At the MACE-MPA-0 (machine-learned potential) level, GeP4SiZn2 (I-4, No. 82) shows a unit-cell volume of 320.8 Å³, a number of formula units Z of 2 and a volume per atom of 20.05 Å³.

At the DFT (PBEsol) level, IrPtPdSi3 (P4mm) shows a unit cell volume (Z = 1) of 82.64 Å³ and a volume per atom of 13.77 Å³.

According to r2SCAN meta-GGA, Al4Pu (Imma, No. 74) has a cell volume (Z = 4) of 376.2 Å³ and a volume per atom of 18.81 Å³.

At the r2SCAN meta-GGA level, GaPS2Zn2 (Cmc2_1, No. 36) shows a cell volume V of 477.8 Å³, a number of atoms in the cell of 24 and a volume per atom of 19.91 Å³.